Compound, Space group, Theory, Result, lab value
Rb6Sn5I6F10, C2/m, r2SCAN+rVV10, vibrational entropy (50 K) 275 J/(mol K); vibrational entropy (100 K) 567 J/(mol K); vibrational entropy (200 K) 950 J/(mol K); vibrational entropy (298 K) 1196 J/(mol K); vibrational entropy (600 K) 1652 J/(mol K); vibrational entropy (1000 K) 1993 J/(mol K), -
V4Pd4Ag3Au, C2, PBEsol+DMFT, electronic heat capacity coefficient γ 41.71 mJ/(mol K²), -
Hf₄C₂N, C2/m, r²SCAN, energy above hull 96 meV/atom; cohesive energy 7.64 eV/atom; states at Fermi level 0.31 per eV per atom; unenhanced Sommerfeld coefficient 5.11 mJ/(mol K²); density 12.86 g/cm³; formation energy with spin-orbit coupling -1.143 eV/atom, -
La₂GeN, Cmcm, r²SCAN, energy above hull 101 meV/atom; cohesive energy 5.27 eV/atom; states at Fermi level 0.50 per eV per atom; unenhanced Sommerfeld coefficient 4.72 mJ/(mol K²); density 6.62 g/cm³, -
LuCuGa₂, Cmcm, r²SCAN, energy above hull 5 meV/atom; cohesive energy 4.00 eV/atom; states at Fermi level 0.35 per eV per atom; unenhanced Sommerfeld coefficient 3.28 mJ/(mol K²); density 9.35 g/cm³, -
Pd₄Cu₃Si, I4/mmm, r²SCAN, energy above hull 31 meV/atom; cohesive energy 4.42 eV/atom; states at Fermi level 0.30 per eV per atom; unenhanced Sommerfeld coefficient 5.60 mJ/(mol K²); density 10.17 g/cm³, -
AuSe2O5, C2/c, r2SCAN+rVV10, vibrational entropy (50 K) 26.4 J/(mol K); vibrational entropy (100 K) 66.4 J/(mol K); vibrational entropy (200 K) 137.6 J/(mol K); vibrational entropy (298 K) 193.6 J/(mol K); vibrational entropy (600 K) 314.4 J/(mol K); vibrational entropy (1000 K) 412.0 J/(mol K), -
Cs5BaBr6, C2/m, r2SCAN+rVV10, energy above hull 80 meV/atom; cohesive energy 3.21 eV/atom; states at Fermi level 0.36 per eV per atom; unenhanced Sommerfeld coefficient 10.2 mJ/(mol K²); density 3.92 g/cm³, -
CsAgBr₂, Cmcm, r2SCAN+rVV10, vibrational entropy (50 K) 55.6 J/(mol K); vibrational entropy (100 K) 110.8 J/(mol K); vibrational entropy (200 K) 176.0 J/(mol K); vibrational entropy (298 K) 214.8 J/(mol K); vibrational entropy (600 K) 284.0 J/(mol K); vibrational entropy (1000 K) 335.2 J/(mol K), -
A15 Mo₃Ge, Pm3̄n, r²SCAN, isochoric heat capacity (50 K) 16.0 J/(mol K); isochoric heat capacity (100 K) 54.0 J/(mol K); isochoric heat capacity (200 K) 84.0 J/(mol K); isochoric heat capacity (298 K) 92.4 J/(mol K); isochoric heat capacity (600 K) 98.0 J/(mol K); isochoric heat capacity (1000 K) 99.2 J/(mol K), -
V2WB6, P6/mmm, PBEsol+DMFT, electronic heat capacity coefficient γ 10.206 mJ/(mol K²), -
fcc hafnium (Hf), -, r²SCAN, energy above hull 85 meV/atom; cohesive energy 6.28 eV/atom; states at Fermi level 1.34 per eV per atom; unenhanced Sommerfeld coefficient 3.17 mJ/(mol K²); density 13.21 g/cm³; formation energy with spin-orbit coupling 0.083 eV/atom, "Hf (P63/mmc): cohesive energy 6.35 eV per atom (sublimation energy), Sommerfeld coefficient 2.16 mJ/(mol K²) (normal state, critically selected value, low-temperature calorimetry); Hf (hexagonal, P63/mmc): density 13.31 g/cm³ (298 K)"